compound & symmetry & system & functional & remark & result & measured \\
\hline
ZrO$_2$ glass & - & interstitial C atom, site average & HSE & this method failed its lab check; a learned potential made the glass & charge-state transition level (1−/2−) referenced to the VBM 3.56 eV; charge-state transition level (1−/2−) under the CBM 1.65 eV; charge-state transition level (2−/3−) referenced to the VBM 4.78 eV; charge-state transition level (2−/3−) under the CBM 0.43 eV; charge-state transition level (3−/4−) referenced to the VBM 3.32 eV; charge-state transition level (3−/4−) under the CBM 1.89 eV & - \\
In2HfO5 & Pnma & - & r²SCAN & - & main component V$_{zz}$ of the EFG tensor at Hf -16.1 ×10²¹ V/m²; Hf quadrupolar asymmetry parameter η$_Q$ 0.50; Hf quadrupolar coupling constant C$_Q$ (absolute value) 1314 MHz; highest NQR transition frequency for Hf 274 MHz & - \\
D019 Co$_3$Pt & - & - & r²SCAN & - & bulk modulus 229 GPa & - \\
orthorhombic perovskite strontium hafnate & Pnma & Ba substituting for Sr, 1 of 8 replaced & r2SCAN+rVV10 & - & substitution energy 0.2 eV & - \\
intermetallic TiCrMn$_2$ & P4/mmm & - & r²SCAN & - & Ti-3d N(E$_F$) per eV per Ti atom 0.84; Cr-3d N(E$_F$) per eV per Cr atom 0.40; Mn-3d N(E$_F$) per eV per Mn atom 0.47 & - \\
Cs$_3$SmHo$_2$S$_6$ (cesium samarium holmium sulfide) & C2/m & - & r2SCAN+rVV10 & - & nearest-neighbour Ho–S distance 2.75 Å; nearest-neighbour Sm–S distance 2.81 Å; nearest-neighbour Cs–S distance 3.43 Å & - \\
CuAlSnSe$_4$ (copper aluminum tin selenide) & I$\bar{4}$ & - & r2SCAN+rVV10 & - & G-modulus 23.9 GPa; elastic modulus (E) 60.3 GPa; Poisson ratio (ν) 0.26; mass density 5.07 g/cc; modulus of hydrostatic compression 42.4 GPa; A^U 0.85 & - \\
PdSnSe4 & P21/c & - & r²SCAN & doubtful: it includes the strain energy of another functional's geometry & ΔE$_f$ -0.2 eV/atom & - \\
intermetallic ScRh$_3$Zn$_2$ & P$\bar{3}$m1 & - & r²SCAN & - & C$_{abs}$/V of a small sphere in water (400–700 nm) 17 μm²/μm³; C$_{abs}$/V of a small sphere in water (700–1350 nm) 6.4 μm²/μm³ & - \\
β-Ga2O3 & C2/m & Li on Ga's site next to Li on Ga's site & PBE0 & - & association energy for (Li$_\text{Ga}$–Li$_\text{Ga}$)$^{×}$ from Li$_\text{Ga}^{×}$ + Li$_\text{Ga}^{×}$ (isolated defects minus complex) 1.98 eV; association energy for (Li$_\text{Ga}$–Li$_\text{Ga}$)′ from Li$_\text{Ga}$′ + Li$_\text{Ga}^{×}$ (isolated defects minus complex) 1.25 eV; association energy for (Li$_\text{Ga}$–Li$_\text{Ga}$)′′′ from Li$_\text{Ga}$′′ + Li$_\text{Ga}$′ (isolated defects minus complex) -0.13 eV & - \\
intermetallic Sr$_2$MgAu$_4$Zn$_3$ & P$\bar{4}$m2 & - & r²SCAN & - & electron occupation of the 5d subshell per gold atom 9.8; band center ε_5d − E$_F$ of occupied Au states -4.85 eV; electron occupation of the 3d subshell per zinc atom 10; band center ε_3d − E$_F$ of occupied Zn states -7.50 eV & - \\
gallium(III) telluride (Ga$_2$Te$_3$) & Cc & - & G0W0@r2SCAN & - & calculated G0W0 band gap 1.59 eV & Ga2Te3 (F-43m): band gap = 1.1 eV (298 K) \\
NaCrHfO$_4$ (sodium chromium hafnium oxide) & Imma & - & r2SCAN+U & - & m*$_h$,a 3.0 mₑ; hole effective mass along the b axis 18 mₑ; m$_h$* along c 28 mₑ & - \\
intermetallic MgNi$_6$In$_8$ & R$\bar{3}$ & - & r²SCAN & - & imaginary part of the interband dielectric function at 0.5 eV 31; imaginary part of the interband dielectric function at 0.75 eV 17; imaginary part of the interband dielectric function at 1 eV 18; imaginary part of the interband dielectric function at 1.25 eV 16; imaginary part of the interband dielectric function at 1.5 eV 15; imaginary part of the interband dielectric function at 2 eV 19 & - \\
LaPt$_2$ZnSi (lanthanum platinum zinc silicide) & P4/nmm & (112)-oriented surface, terminated by Si over Pt & r²SCAN & - & surface energy γ 1.1 J/m^2 & - \\
gadolinium tantalate (GdTaO$_4$) & P2/c & +2% (001) biaxial strain & r²SCAN & - & lowest optical phonon frequency at Γ (imaginary shown as negative) 95.67 cm⁻¹ & - \\
NiCo$_6$Ge (nickel cobalt germanide) & P$\bar{6}$m2 & - & LDA & - & ΔE$_f$ -0.1 eV/atom & - \\
post-perovskite calcium stannate & - & at a temperature of 300 K & r²SCAN & - & cubic-to-harmonic force ratio in percent at classical thermal displacements 15; percent of heat-carrying phonon scattering due to four-phonon processes 6; Wigner coherence term as a percentage of total κ$_L$ 3 & - \\
Ca2BiAlO6 & P21/c & - & r²SCAN & - & cell volume per atom 12 Å³ per atom & - \\
intermetallic Zr$_2$Be$_2$Tl(061) surface & Cmmm & - & r²SCAN & - & surface energy γ 1.9 J/m^2 & - \\
Ti-ended Ti$_3$AlC$_2$(0001) (312 MAX type)/Ag(111) interface & - & - & r2SCAN+rVV10 & - & work of separation (WoS) 3.23 J/m^2; adhesion energy W$_{ad}$ (capped at twice the metal's surface energy) 2.48 J/m^2; contact angle (CA) 0 deg; separation between the metal and substrate slabs 2.44 Å & - \\
Eu2Zn7Al & P-4m2 & - & GGA-PBEsol & - & ΔE$_f$ -0.3 eV/atom & - \\
ReP$_3$ (rhenium phosphide) & Pnma & n-type carriers & r2SCAN + SOC & The undoped crystal's own electrons and holes change the coefficient by 10 μV/K or more up to 10¹⁹ per cm³ at 300 K, up to 10²⁰ at 600 K and up to 10²⁰ at 900 K, and the second set's often at heavier doping and lower temperature too. Those values hang on the gap, and on giving electrons and holes the same relaxation time. r2SCAN usually makes a gap too narrow & peak relaxation-time-normalized power factor at 300 K 24 ×10¹⁰ W/(m K² s); peak relaxation-time-normalized power factor at 600 K 50 ×10¹⁰ W/(m K² s); peak relaxation-time-normalized power factor at 900 K 70 ×10¹⁰ W/(m K² s) & - \\
intermetallic Na$_2$CdPb & F$\bar{4}$3m & - & r²SCAN & - & real part ε$_1$ of the complex permittivity for 633 nm light 25; ε″(633 nm) 33 & - \\